With PBEsol, we obtain for lanthanum yttrium oxide (space group No. 13) a cell volume (Z = 4) of 291.5 Å³.
Calculations on Ba₃La (space group No. 221) with LDA yield a cell volume (4 atoms) of 178.0 Å³.
Calculations on AlB₂P₃ (space group No. 156) with PET-OMat-S (machine-learned potential) yield a cell volume (6 atoms) of 86.83 Å³.
Calculations on Sr₃Ru₂O₅Br₂ (space group No. 139) with PBEsol yield a cell volume (Z = 2) of 401.4 Å³ and a volume per atom of 16.72 Å³.
With r²SCAN+D4, we obtain for Ba₂Cu₂O₃ (space group No. 12) a cell volume (14 atoms) of 292.4 Å³ and a volume per atom of 20.89 Å³.
Calculations on half-Heusler ZrPdGe (space group F-43m) with r2SCAN yield a cell volume (Z = 4) of 230.6 Å³.
With SevenNet-l3i5 (machine-learned potential), we obtain for IrCo (space group No. 166) a cell volume (hexagonal axes, 6 atoms) of 76.32 Å³.
Calculations on Fe₄Ag₅ (space group No. 139) with HSE06 (remark: doubtful: it relaxed to a cell whose proportions differ from the given one's by over 8%) yield a cell volume of 287.2 Å³ and a number of atoms in the cell of 18.
With r2SCAN, we obtain for silver metagermanate (space group No. 19) a cell volume of 343.7 Å³ and a number of atoms in the cell of 24.
Calculations on Cu₅AgO₂ (space group No. 8) with MACE-MPA-0 (machine-learned potential) yield a cell volume (Z = 2) of 198.4 Å³.
Calculations on FrRuCl₆ (space group No. 148) with PBEsol (remark: not the ground state) yield a cell volume (hexagonal axes, 24 atoms) of 673.6 Å³.
Calculations on gamma-vanadium dihydride with PBEsol yield a cell volume (12 atoms) of 72.25 Å³.
With PBE, we obtain for Mg₃Nb₆O₁₁ (space group No. 164) a cell volume of 241.0 Å³ and a number of atoms in the cell of 20.
With r2SCAN, we obtain for LiBaRh2As2 (space group P-3m1) a cell volume (6 atoms) of 117.0 Å³ and a volume per atom of 19.50 Å³.
With PET-OMat-S (machine-learned potential), we obtain for TiMnCu₄Ga₂ (space group No. 123) a cell volume of 107.3 Å³ and a number of atoms in the cell of 8.
Calculations on MnNiGa4 (space group P4/mmm) with r2SCAN yield a cell volume of 90.78 Å³, a number of formula units Z of 1 and a volume per atom of 15.13 Å³.